Simulation summary

compound, space group, theory, result
GePdRu5Si5, P4mm, DFT (PBEsol), cell volume V 160.4 Å³; number of formula units Z 1; volume per atom 13.37 Å³
CoIrTa4, P4/mcc, DFT (PBEsol), cell volume V 193.2 Å³; number of atoms in the cell 12
NaSc7Ta4WC9F6, Cm, DFT (r2SCAN), cell volume V (Z = 2) 716.8 Å³; volume per atom 12.80 Å³
MnNiAs, Pnma, DFT (PBE), unit-cell volume 160.2 Å³; number of atoms in the cell 12
InGaTeSe, P2/m, DFT (PBE), cell volume V (12 atoms) 318.5 Å³
O8TiZr3, I4/mmm, DFT (r2SCAN), cell volume V 253.3 Å³; number of formula units Z 2
NbAl, P4/mmm, DFT (r2SCAN), cell volume (2 atoms) 33.45 Å³
Mo4O11, Pmc2_1, r2SCAN+U, unit cell volume (Z = 8) 1864 Å³
Al2SSe2, Imm2, r2SCAN+D4, unit cell volume 238.7 Å³; number of atoms in the cell 10
ScTaS4, P2, DFT (r2SCAN), unit cell volume (6 atoms) 135.1 Å³
NTi, P-62m, MS0, volume of the unit cell 63.34 Å³; number of atoms in the cell 6; volume per atom 10.56 Å³
ordered In0.75Al0.25P0.75As0.25, Pm, DFT (r2SCAN), unit cell volume 199.5 Å³; number of atoms in the cell 8; volume per atom 24.94 Å³
BaY2O4, Pnma, hybrid DFT (HSE06), cell volume V (Z = 4) 433.4 Å³
LiN3, I-4m2, DFT (r2SCAN), unit cell volume (8 atoms) 106.5 Å³
AlSe, R3m, rev-vdW-DF2, volume of the unit cell (hexagonal axes) 302.2 Å³; number of atoms in the cell 12
BiHfMg, P4/nmm, hybrid DFT (HSE06), unit cell volume 143.4 Å³; number of atoms in the cell 6
Mg2SnZn2, Cmmm, DFT (r2SCAN), conventional cell volume 193.4 Å³; number of atoms in the cell 10; volume per atom 19.34 Å³
1111-type AsCaFeH, -, DFT (r2SCAN), cell volume 126.9 Å³; number of formula units Z 2
KF, Fm-3m, DFT (PBEsol), unit-cell volume 148.8 Å³; number of atoms in the cell 8; volume per atom 18.60 Å³
SrPtGe, Pnma, DFT (PBE), cell volume (Z = 4) 264.7 Å³; volume per atom 22.06 Å³
BCo6Zr2, Fm-3m, N12, unit cell volume 420.2 Å³; number of atoms in the cell 36; volume per atom 11.67 Å³
AgAlCu4, Pm, EAM (force field), unit cell volume (6 atoms) 82.91 Å³; volume per atom 13.82 Å³
N2NpO2Sr2, I4/mmm, DFT (r2SCAN), conventional cell volume 226.8 Å³; number of atoms in the cell 14
Cd2Mn2NaP3, R3m, r2SCAN+rVV10, unit cell volume (hexagonal axes) 493.2 Å³; number of formula units Z 3